Calculated properties

Mg2PbHg4Te7 (R3m) by HSE06 → lattice constant a 4.641 Å, lattice constant c 82.06 Å, density 6.351 g/cm³, mean distance to the nearest neighbour 2.845 Å